Computed values

compound & space group & functional & reflection dip wavelength λ$_{dip}$ [nm] & dip reflectivity R$_{dip}$ [%] \\
\hline
cubic Ba-Sr-Cu compound BaSr$_{3}$Cu & Pm$\bar{3}$m & r²SCAN & 470 & 42 \\
monoclinic La$_{4}$OsPtBr$_{2}$ (lanthanum osmium platinum bromide) & P2/m & r²SCAN+rVV10 & 570 & 29 \\
monoclinic Ti-Pd-Zn compound TiPd$_{3}$Zn & C2/c & r²SCAN & 530 & 51 \\
rhombohedral Sc-Ni-Zn compound Sc$_{3}$Ni$_{4}$Zn & R$\bar{3}$m & r²SCAN & 470 & 39 \\
hexagonal Ca-Rh-Zn compound CaRh$_{2}$Zn$_{3}$ & P6/mmm & r²SCAN & 450 & 44 \\
orthorhombic Sc$_{2}$InTe$_{4}$ (scandium indium telluride) & Cmcm & r²SCAN+rVV10 & 740 & 38 \\
cubic Sc-Ni-Pd-Al compound ScNiPdAl & F$\bar{4}$3m & r²SCAN & 540 & 37 \\
tetragonal Ba$_{2}$LaAg$_{2}$TaO$_{8}$ & P4/mmm & r²SCAN & 500 & 8 \\
tetragonal Pd-Cu-Al compound Pd$_{2}$CuAl$_{3}$ & P4/mmm & r²SCAN & 600 & 46 \\
cubic Rh-Pt-Cu-Zn compound RhPtCuZn & F$\bar{4}$3m & r²SCAN & 480 & 53 \\
HfAgGa2 & P4/mmm & r²SCAN & 740 & 50 \\
tetragonal YScB$_{12}$ (yttrium scandium boride) & P4/mmm & r²SCAN & 660 & 12 \\
trigonal ordered YPt$_{2}$In$_{0.5}$Al$_{0.5}$ & P$\bar{3}$m1 & r²SCAN & 410 & 38 \\
hexagonal Ca-Pd-Ag compound CaPd$_{2}$Ag$_{3}$ & P6/mmm & r²SCAN & 440 & 40 \\
tetragonal Sr-La-Y-Ru compound SrLa$_{2}$YRu & P4/mmm & r²SCAN & 620 & 46 \\
L21 Co$_{2}$MnAl & - & r²SCAN & 700 & 42 \\
tetragonal Ta-Ru-Rh compound TaRuRh$_{2}$ & P4/mmm & r²SCAN & 700 & 52 \\
cubic Sm-Mg-Rh compound Sm$_{4}$MgRh & F$\bar{4}$3m & r²SCAN & 660 & 55 \\
tetragonal Sr$_{2}$Cu$_{4}$AlSi$_{3}$ (strontium copper aluminum silicide) & P$\bar{4}$m2 & r²SCAN & 440 & 35 \\
SrPtGe2Si & I4mm & r²SCAN & 490 & 43 \\
La3Ni4In4 & Immm & r²SCAN & 670 & 53 \\
rhombohedral YScS$_{2}$ (yttrium scandium sulfide) & R3m & r²SCAN & 410 & 11 \\
cubic Sc$_{3}$GeN & Pm$\bar{3}$m & r²SCAN & 580 & 27 \\
SmCu2In & Fm-3m & r²SCAN & 660 & 45 \\
rhombohedral Mg-Pd-Pt compound Mg$_{6}$PdPt & R$\bar{3}$m & r²SCAN & 610 & 43 \\
cubic Zr-Au-Zn compound ZrAuZn$_{2}$ & F$\bar{4}$3m & r²SCAN & 530 & 44 \\
orthorhombic Ca-Au-Al compound CaAuAl$_{4}$ & Cmcm & r²SCAN & 720 & 60 \\
hexagonal Sr-Ir-Sn compound SrIr$_{3}$Sn$_{2}$ & P6/mmm & r²SCAN & 680 & 57 \\
tetragonal BaAuTe$_{2}$ (barium gold telluride) & I$\bar{4}$2d & r²SCAN+rVV10 & 480 & 26 \\
V5Cr4Au & P4/mmm & r²SCAN & 660 & 50 \\
cubic Ti-W-Zn compound Ti$_{2}$WZn & Fm$\bar{3}$m & r²SCAN & 460 & 52 \\
SmRhIn & P-62m & r²SCAN & 650 & 47 \\